We ran r2SCAN on yttrium(III) bromide (YBr$_{3}$) (space group No. 176) (constrained to the CeBr$_{3}$ lattice) and found that its c$_{44}$ is 20.50 GPa.

We ran LDA on the (100) surface of MgHg4SeTe4 (space group Imm2) (9.1 Å film) and found that its surface EA is 4.5 eV.

When Sr$_{2}$Ir (space group No. 225) is calculated with PBEsol + spin-orbit coupling, the T$_{c}$ (μ* = 0.10) is 0.31 K and the T$_{c}$ (μ* = 0.16) is 0.00 K.

When Ca$_{7}$Cu$_{3}$ (space group No. 186) is calculated with r2SCAN, the Drude plasma frequency is 2.78 eV, the RMS Fermi velocity is 3.66 ×10⁵ m/s, the ρλ is 24.6 ×10⁻¹⁶ Ω m², the minimum unscreened plasma frequency is 2.73 eV, the plasma frequency along the direction where it is highest is 2.89 eV and the resistivity–mean free path product along the best axis is 23.1 ×10⁻¹⁶ Ω m².

When SrZn2Al2 (space group I4/mmm) is calculated with r2SCAN, the Drude plasma frequency is 5.90 eV, the RMS Fermi velocity is 8.83 ×10⁵ m/s, the ρλ is 12.9 ×10⁻¹⁶ Ω m², the minimum unscreened plasma frequency is 5.44 eV, the plasma frequency along the direction where it is highest is 6.12 eV and the resistivity–mean free path product along the best axis is 12.0 ×10⁻¹⁶ Ω m².

We ran r2SCAN + spin-orbit coupling on SrCo3O6 (space group C2/m) and found that its magnetocrystalline anisotropy coefficient is 0.34 MJ/m³ and its anisotropy energy E$_{ani}$ is 0.26 meV per magnetic atom.

We ran r2SCAN on Ba$_{2}$AgUO$_{6}$ (space group No. 12) and found that its c-axis electron effective mass is 3.9 m_0 and its electron mass parallel to the b-axis is 30 m_0.

We ran r2SCAN on Ca$_{4}$ScS$_{5}$ (space group No. 139) (remark: metallic, and in good metals electrons carry most of the heat) and found that its ratio of bulk modulus to shear modulus is 1.42, its v$_{l}$ is 6.86 km/s, its transverse wave speed c$_{T}$ is 4.14 km/s, its average speed of sound is 4.57 km/s, its Debye temperature T$_{D}$ is 487 K and its minimum lattice thermal conductivity κ$_{min}$ is 1.1 W/(m·K).